We ran r2SCAN+rVV10 on Y5Sb4As (space group I4/mmm) and found that its unscreened free-electron (Drude) plasma energy is 1.94 eV, its energy of the lowest plasmon mode is 15.26 eV, its solar absorptance of an opaque sample is 61 %, its luminous transmittance of a 10 nm thick film is 36 %, its width of the hyperbolic region is 0.00 eV and its average interband contribution to Im(ε) in the 800–2500 nm range is 8.1. We ran r2SCAN+rVV10 with HSE06 band edges on the Sb vacancy in ordered In0.75Al0.25Sb (space group #121) (in the growth that favours it most) (remark: further charges may be stable) and found that its E_form (EF at midgap) is 2.35 eV. When Ba4Nb3F20 (space group #9) is calculated with r2SCAN (remark: the magnetic order is undecided), the net magnetization is 0.1 Bohr magnetons per atom. We ran PBEsol0 on BeP2 (space group #14) (at 5 GPa) and found that its calculated band gap is 2.3 eV. We ran PBE0 on the complex formed by a substitutional Sn impurity at the Si site and a substitutional Ge impurity at the Si site in α-quartz SiO2 (space group #154) (remark: the host may rearrange around Ge_Si–Sn_Si(-2); a lower state of Ge_Si–Sn_Si(-2) may be missing) and found that its (-2/-1) level relative to the valence band maximum is 6.85 eV. We ran r2SCAN+rVV10 on P4/mmm TiAlN2(001) [rock salt (100)] on P4/mmm NbIr(101) and found that its separation work is 3.67 J m-2, its shortest interfacial contact distance is 2.38 Å and its contact potential difference Φ(TiAlN2) − Φ(NbIr) is -2.79 eV. When Cs3Rb3Zn2O5 (space group Cm) is calculated with r2SCAN, the density of states effective mass for electrons is 0.42 mₑ, the electron effective density of states (Nc) at room temperature is 6.7e+18 cm⁻³, the energy offset of the second conduction band from the first is 1.56 eV, the hole mass is 18 mₑ, the mdh* is 19 mₑ and the effective density of states in the valence band at room temperature is 2.1e+21 cm⁻³. When HgNO2 (space group #14) is calculated with r2SCAN+rVV10, the density of states effective mass for electrons is 2.3 mₑ, the electron effective density of states (Nc) at room temperature is 8.7e+19 cm⁻³, the energy offset of the second conduction band from the first is 0.12 eV, the hole mass is 1.2 mₑ, the mdh* is 1.8 mₑ and the effective density of states in the valence band at room temperature is 6.1e+19 cm⁻³. When K2SrHfH8 (space group #82) is calculated with HSE06, the calculated minimum direct band gap is 3.28 eV, the calculated energy gap including spin-orbit interaction is 3.26 eV and the calculated smallest direct gap including spin–orbit coupling (SOC) is 3.26 eV. We ran r2SCAN+rVV10 on C3H3KN10O2 (space group #2) and found that its formation energy relative to the convex hull is 392 meV/atom, its cohesive energy of the solid is 4.56 eV/atom and its density is 1.99 g/cm^3. We ran r2SCAN on FePt4Au (space group #123) and found that its ρλ product along the least favorable axis is 19.3 ×10⁻¹⁶ Ω m² and its spin polarization of the current is 12 %. When ThSi2-type PuSi2 is calculated with r2SCAN, the size of the spin moment per plutonium atom with spin-orbit interaction included is 4.73 μ_B. We ran r2SCAN on HgZn2O3 (space group Fdd2) and found that its avg. Bader vol. (Hg) is 20.3 Å3, its avg. Bader vol. (Zn) is 10.6 Å3 and its avg. Bader vol. (O) is 13.0 Å3. When the complex formed by a substitutional Sr impurity at the Hf site and a substitutional Al impurity at the Hf site in m-HfO2 is calculated with HSE06 (remark: the host may rearrange around Al_Hf–Sr_Hf(-1)), the metastable (-2/-1) level relative to the valence band maximum is 2.04 eV and the metastable (-2/-1) level's depth below the conduction band minimum is 3.65 eV. When the Se vacancy in Ag3NbSe2S2 (space group #35) (in the growth that favours it most) is calculated with r2SCAN+rVV10 with HSE06 band edges (remark: further charges may be stable), the E_form (EF at midgap) is 2.39 eV. When the (111) face of Co2MnGe (space group #225) is calculated with r2SCAN, the specific surface energy is 2.4 J m-2.